Computed values

crystal  space group  system  method  unpaired electron number in the q = +1 state  unpaired electron number in the q = -1 state  unpaired electron number in the q = -2 state  unpaired electron number in the q = -3 state
Al2InP3  Cc  Al vacancy, 4a (0.0, 0.25, 0.5)  r²SCAN with HSE06 band edges  0.00  0.00  1  0.00